Simulation summary

Br1 Cl2 I1 Pd2 in Pc | r2SCAN+rVV10 | computed isolated monolayer bandgap: 0.94 eV
Ag2 Ba1 S2 in P-3m1 | HSE | computed VBM–CBM gap: 2.0 eV